First-principles data

V3Si5C8 (P3m1), constrained to the Nb3Si5C8 lattice; PBEsol+DMFT; electronic heat capacity coefficient: 26.48 mJ/(mol K²)
PdCoB2 (Pmc21), SL with (m, n) = (1, 1); PBEsol+DMFT; electronic heat capacity coefficient: 6.796 mJ/(mol K²)
Pd2LaMgGe2, (10-10) surface slab, ~8 Å thick, indexed on the ordered crystal's axes; PBEsol+DMFT; electronic heat capacity coefficient: 7.374 mJ/(mol K²)
NiCo (P-6m2), (11-20)-oriented surface, film thickness 4.9 Å; PBEsol+DMFT; electronic heat capacity coefficient: 47.02 mJ/(mol K²)
Al5Co4Ta (P4/mmm); PBEsol+DMFT; electronic heat capacity coefficient: 12.17 mJ/(mol K²)
TiNbCo2Pt2Al2 (C222); PBEsol+DMFT; electronic heat capacity coefficient: 33.184 mJ/(mol K²)
RuCoCuAl (P4mm), +2.25% shear strain between [001] and [110]; PBEsol+DMFT; electronic heat capacity coefficient: 19.128 mJ/(mol K²)
Ni2B (C2/m); PBEsol+DMFT; electronic heat capacity coefficient: 3.732 mJ/(mol K²)
NiGaP (F-43m), on the lattice of NiAlP; PBEsol+DMFT; electronic heat capacity coefficient: 2.097 mJ/(mol K²)
Ru2CaS5O (Cm), uniaxial ε_[100] = +2%, ε_⊥ = 0; PBEsol+DMFT; electronic heat capacity coefficient: 11.961 mJ/(mol K²)
InAuNi (Imma), uniaxial [010] strain of +1%; PBEsol+DMFT; electronic heat capacity coefficient: 3.528 mJ/(mol K²)
Zn6TiSc2 (P6/mmm), (10-10)-oriented surface, film thickness 19.2 Å; PBEsol+DMFT; electronic heat capacity coefficient: 24.273 mJ/(mol K²)
GaRhRuTa (F-43m); PBEsol+DMFT; electronic heat capacity coefficient: 11.344 mJ/(mol K²)
Al3CdRu2 (Cmmm); PBEsol+DMFT; electronic heat capacity coefficient: 5.208 mJ/(mol K²)
Co3ZrHf2 (P4/mmm); PBEsol+DMFT; electronic heat capacity coefficient: 24.186 mJ/(mol K²)
ordered Zr0.8Ti0.2N (I4/m); PBEsol+DMFT; electronic heat capacity coefficient: 2.264 mJ/(mol K²)